r2SCAN run on K2RuBr2F4 in C2/m finished: unit cell volume = 400.3 Å³, number of formula units Z = 2
r2SCAN run on SrCrO4 in Pnma finished: unit cell volume (Z = 4) = 337.6 Å³
r2SCAN run on CuPd4Se in C2/m finished: cell volume V = 179.3 Å³, number of atoms in the cell = 12
r2SCAN+D3(BJ)-ATM run on C14 Be2Mo in P63/mmc finished: unit cell volume (Z = 4) = 123.3 Å³, volume per atom = 10.27 Å³